Calculated properties

Li2Mn3O7 [P-1] by r²SCAN → conventional cell volume 234.5 Å³, number of atoms in the cell 24